First-principles data

| Compound | Symmetry | System | Functional | Computed band gap [eV] |
|---|---|---|---|---|
| monoclinic TiSnS3Se | Pm | at 4 GPa | HSEsol | 0.00 |
| Sc2Co3Al | - | thin (10-10)-oriented layer, about 9 Å thick (on the ordered crystal's own axes), with Ir for the outermost Co | HSE12s | 0.00 |